DFT results

Calculations on Ga2CuAuO4 (P-6m2) with PET-OMat-S (machine-learned potential) yield a volume of the conventional unit cell of 95.74 Å³ and a number of formula units Z of 1.

With r2SCAN meta-GGA, we obtain for Mn2Ti4Hf (R-3m) a unit-cell volume (hexagonal axes, Z = 3) of 332.4 Å³.

With r2SCAN meta-GGA, we obtain for TlCu2O2 (Pbcm) a conventional cell volume (20 atoms) of 304.0 Å³.

With r2SCAN meta-GGA, we obtain for GeO2 (Pa-3) a cell volume V (12 atoms) of 103.4 Å³.

Calculations on AlGaNi2 (Fm-3m) with SCAN yield a unit cell volume of 185.9 Å³ and a number of formula units Z of 4.

With PET-OMAD-S (machine-learned potential), we obtain for ZnPtHf4 (Cmmm) a cell volume (Z = 2) of 228.6 Å³.

With HSE06 hybrid DFT, we obtain for ZnCd2S3 (Imm2) a volume of the unit cell of 282.1 Å³ and a number of atoms in the cell of 12.

Calculations on MgPb3Sn2Se6 (P3m1) with vdW-DF2 yield a conventional cell volume of 365.9 Å³, a number of formula units Z of 1 and a volume per atom of 30.49 Å³.

With GGA-PBEsol, we obtain for CsPaSe3 (Pm-3m) a volume of the unit cell of 163.4 Å³ and a number of formula units Z of 1.

With MACE-MPA-0 (machine-learned potential), we obtain for Cu3TaSe2S2 (Cmm2) a conventional cell volume (Z = 2) of 360.2 Å³.

Calculations on Sr2Nb2O7 (strontium pyroniobate) (Fd-3m) with r2SCAN meta-GGA yield a volume of the conventional unit cell (88 atoms) of 1208 Å³.

Calculations on TaNbPd4 (C2/m) with r2SCAN meta-GGA yield a unit cell volume of 186.7 Å³, a number of formula units Z of 2 and a volume per atom of 15.55 Å³.

Calculations on MnCs2Cl4Br2 (I4/mmm) with BLYP yield a unit-cell volume of 600.1 Å³ and a number of formula units Z of 2.

Calculations on Be4ThN4 (I4/m) with r2SCAN meta-GGA yield a cell volume V of 158.8 Å³ and a number of atoms in the cell of 18.

With GGA-PBEsol, we obtain for SnCa3H2 (Cmcm) a cell volume (Z = 4) of 510.9 Å³.

Calculations on B2 AuZn with DFT-LDA yield a unit-cell volume (Z = 1) of 29.81 Å³ and a volume per atom of 14.91 Å³.

With GGA-PBEsol, we obtain for B1 titanium monocarbide a conventional cell volume of 79.13 Å³ and a number of atoms in the cell of 8.

With r2SCAN+rVV10, we obtain for Bi3Na25O18 (P-3) a conventional cell volume (46 atoms) of 709.8 Å³.

Calculations on Ir2AgTi (P4/mmm) with r2SCAN meta-GGA yield a unit cell volume of 59.52 Å³ and a number of formula units Z of 1.

With GGA-PBEsol, we obtain for Y4As3Bi (Cmmm) a cell volume of 404.6 Å³ and a number of atoms in the cell of 16.

With r2SCAN+rVV10, we obtain for MgHg7Te8 (F-43m) a volume of the conventional unit cell of 2214 Å³ and a number of formula units Z of 4.

Calculations on VNbSe5 (C2) with rev-vdW-DF2 yield a unit cell volume (28 atoms) of 625.3 Å³.

Calculations on ZnMnCdTe3 (Imm2) with DFT-LDA yield a unit-cell volume (Z = 2) of 362.5 Å³.

Calculations on Sb2SSeTe (Cm) with r2SCAN+D3(BJ) yield a unit cell volume (30 atoms) of 853.2 Å³ and a volume per atom of 28.44 Å³.

Calculations on B2 VRu (Pm-3m) with GGA-PBEsol yield a unit cell volume (Z = 1) of 26.22 Å³.

With PBE+D3(BJ), we obtain for NbWS2Te2 (P3m1) a unit cell volume (6 atoms) of 128.6 Å³.

Calculations on CuBa10B5N12 (I-42m) with r2SCAN meta-GGA yield a volume of the conventional unit cell (Z = 4) of 2229 Å³.

With r2SCAN+SOC, we obtain for ScSe2 (P-1) a conventional cell volume of 146.8 Å³ and a number of atoms in the cell of 6.

Calculations on PtHfSe4 (P1) with r2SCAN+D3(BJ) yield a unit cell volume (Z = 4) of 565.7 Å³.

With rVV10, we obtain for V2O5 (C2/m) (remark: doubtful: it relaxed to a cell whose proportions differ from the given one's by over 8%) a conventional cell volume (Z = 2) of 180.9 Å³.

With GGA-PBEsol, we obtain for rock-salt gallium(III) nitride a unit cell volume (8 atoms) of 75.30 Å³.

With DFT-LDA, we obtain for ZnAg2Mg (Fm-3m) a cell volume (16 atoms) of 248.6 Å³.